Computed values

Q: What does rev-vdW-DF2 give for CaCu2Si2 (I4/mmm)?
A: The average DOS within approximately ±0.2 eV of the Fermi level is 0.305 states/eV per atom.

Task: estimate the r²SCAN result for TlBa2NbO6 (Fm-3m).
Answer: highest hole effective mass in any crystal direction 0.77 m0, VB1–VB2 splitting at the VBM 0.00 eV, smallest vertical gap to the next band up among states near the conduction band edge 1.23 eV, smallest separation ΔE_min to the next band for near-edge hole states 0.00 eV, energy of the lowest opposite-spin conduction state above the conduction band minimum 0.00 eV and energy separation between the VBM and the opposite-spin valence band edge 0.00 eV

Task: estimate the DD-RSH-CAM with spin-orbit coupling result for chalcopyrite ZnSiAs2 (I-42d).
Answer: computed VBM–CBM gap 1.68 eV
In the lab, ZnSiAs2 (I-42d) shows a band gap of 1.7 eV (chalcopyrite, 300 K, direct).

Q: What does a test of r²SCAN+U's magnetic order (no splitting calculated) give for Cr2MoO5(OH) (Pmn21)?
A: The mean altermagnetic spin-splitting energy calculated with the HSE06 hybrid functional is 0.000 eV.

Q: What does PBEsol+DMFT at 600 K, paramagnetic give for CoB2O4 (#15) (kelvin: 600)?
A: The largest long-time local moment (z component, paramagnetic DMFT) is 2.9 Bohr magnetons and the maximum DMFT instantaneous local moment √⟨m_z²⟩ is 2.91 Bohr magnetons.

Task: estimate the PBEsol result for CdCN2 (R-3m) (at 10 GPa).
Answer: minimum optical phonon frequency ω_min at the Γ point (imaginary modes negative) 239.7 cm⁻¹

Q: What does PBEsol give for HfTi2C2N (P-3m1)?
A: The V/N is 10.5 A^3/atom.

Q: What does r²SCAN give for GdGa2 (#131)?
A: The maximum atomic magnetic moment μ_max is 7.19 Bohr magnetons, the volume magnetization μ0M is 0.01 T, the absolute spin polarisation at the Fermi level is 7 % and the lowest energy among non-FM spin configurations, referenced to FM is -3 meV per magnetic atom.

Task: estimate the an optimally tuned hybrid (PBE-based, with a spin-orbit correction) result for LaThPN4 (#11).
Answer: computed band gap indirectness (E_dir − Eg) from the optimally tuned hybrid 0.13 eV

Q: What does HSE06 give for ordered InP0.5As0.5 (#115) ([110], [001] shear strain component = +3.6%)?
A: The computed minimum direct energy gap is 0.816 eV.

Task: estimate the r²SCAN+rVV10 result for RbHgBr3 (#62).
Answer: highest hole effective mass in any crystal direction 3.04 m0, VB1–VB2 splitting at the VBM 0.01 eV, smallest vertical gap to the next band up among states near the conduction band edge 0.97 eV, smallest separation ΔE_min to the next band for near-edge hole states 0.00 eV, energy of the lowest opposite-spin conduction state above the conduction band minimum 0.00 eV and energy separation between the VBM and the opposite-spin valence band edge 0.00 eV

Q: What does HSE06 give for Hg2UO4 (#10)?
A: The computed direct gap Eg^dir is 3.06 eV.

Q: What does PBE give for ordered Ga1.5Al1.5As1.5Sb0.5Bi (#8)?
A: The formation energy per atom is -0.18 eV per atom.

Q: What does TASK give for ordered Si0.5Ge0.5S2 (#4)?
A: The computed minimum direct energy gap is 2.579 eV.

Task: estimate the MACE-MPA-0+D3(BJ) (machine-learned potential) result for an atomically thin sheet of Mo3S4Se2 (#8) (2 ML).
Answer: cleavage energy Ecl 0.56 J/m^2

Q: What does HSE06 give for FeAl3O6 (#146)?
A: The computed VBM–CBM gap is 3.93 eV.

Q: What does r²SCAN+rVV10 give for BaBeCl4 (#88)?
A: The formation energy per atom is -2.35 eV per atom.

Task: estimate the r²SCAN result for Rh2BeZn (#123).
Answer: formation energy per atom -0.50 eV per atom

Q: What does r²SCANh give for Ra2AcSbO6 (#164)?
A: The V/N is 21.2 A^3/atom.

Q: What does r²SCAN give for HfOsAs (P-62m)?
A: The magnetic moment per atom is 0.00 μB/atom.

Task: estimate the r²SCAN+rVV10 result for FeTaO4 (#13).
Answer: formation energy per atom -2.55 eV per atom

Task: estimate the r²SCAN result for NiAs-type NiTe.
Answer: electrical resistivity at 300 K 19.4 uOhm cm

Task: estimate the r²SCAN+U result for Li5Mn3F12 (#1).
Answer: calculated density 3.23 g/cm^3 and formation energy ΔEcp relative to the most competing phases 52 meV atom⁻¹

Q: What does HSE06 give for RbAgBr3Cl (#5)?
A: The computed VBM–CBM gap is 1.51 eV.